Simulation summary

Tl$_{2}$VBr$_{4}$ [Pbam, #55] / r2SCAN+U+rVV10 / band centre from the valence band top (filled shells, Br 4p): -3.10 eV
TlTiSnCl$_{6}$ [C2/c, #15] / r2SCAN+U+rVV10 / band centre from the valence band top (filled shells, Sn 5s): -5.11 eV / electrons per atom (filled shells, Sn 5p): 1.3 / electrons per atom (filled shells, Cl 3p): 5.4 / band centre from the valence band top (filled shells, Cl 3p): -3.27 eV
cubic GaAs / r2SCAN meta-GGA / band centre from the valence band top (filled shells, As 4p): -3.07 eV
Tl$_{2}$ZnSnS$_{4}$ [I$\bar{4}$2m, #121] / r2SCAN+rVV10 / band centre from the valence band top (filled shells, Sn 5s): -8.55 eV / electrons per atom (filled shells, Sn 5p): 2.0 / electrons per atom (filled shells, S 3p): 4.7 / band centre from the valence band top (filled shells, S 3p): -2.48 eV
EuHI [P4/nmm, #129] / r2SCAN+rVV10 / band centre from the valence band top (filled shells, I 5p): -4.19 eV
K$_{2}$PbSnS$_{4}$ [Pmn2$_{1}$, #31] / r2SCAN+rVV10 / band centre from the valence band top (filled shells, Sn 5s): -7.88 eV / electrons per atom (filled shells, Sn 5p): 2.0 / electrons per atom (filled shells, S 3p): 4.9 / band centre from the valence band top (filled shells, S 3p): -1.48 eV
Ge8Te7Se [R3m] / r2SCAN+rVV10 / band centre from the valence band top (filled shells, Te 5p): -3.26 eV / electrons per atom (filled shells, Se 4p): 4.3 / band centre from the valence band top (filled shells, Se 4p): -3.63 eV
Ba2MnHfSe5 [Cmc21] / r2SCAN+rVV10 / band centre from the valence band top (filled shells, Se 4p): -2.11 eV
KSnI$_{2}$Br [P2$_{1}$/m, #11] / r2SCAN+rVV10 / band centre from the valence band top (filled shells, I 5p): -2.03 eV / electrons per atom (filled shells, Br 4p): 5.5 / band centre from the valence band top (filled shells, Br 4p): -2.27 eV
TlMnVBr$_{6}$ [C2, #5] / r2SCAN+U+rVV10 / band centre from the valence band top (filled shells, V 3d): -2.08 eV / electrons per atom (filled shells, Br 4p): 5.5 / band centre from the valence band top (filled shells, Br 4p): -2.42 eV
AgInSnSe$_{3}$ [Cmcm, #63] / r2SCAN+rVV10 / band centre from the valence band top (filled shells, Sn 5s): -6.31 eV / electrons per atom (filled shells, Sn 5p): 1.9 / electrons per atom (filled shells, Se 4p): 4.6 / band centre from the valence band top (filled shells, Se 4p): -2.80 eV
FeThCl$_{6}$ [C2/c, #15] / r2SCAN+U+rVV10 / band centre from the valence band top (filled shells, Cl 3p): -2.35 eV
HgAl$_{2}$Te$_{4}$ [I$\bar{4}$, #82] / r2SCAN+rVV10 / band centre from the valence band top (filled shells, Te 5p): -2.15 eV
GdInI [P-3m1] / r2SCAN+rVV10 / band centre from the valence band top (filled shells, In 5p): -2.61 eV / electrons per atom (filled shells, I 5p): 5.2 / band centre from the valence band top (filled shells, I 5p): -4.12 eV
KLuBeSe$_{3}$ [Cmcm, #63] / r2SCAN+rVV10 / band centre from the valence band top (filled shells, Se 4p): -2.11 eV
SrLaAuSe$_{3}$ [Cmcm, #63] / r2SCAN+rVV10 / band centre from the valence band top (filled shells, Se 4p): -2.32 eV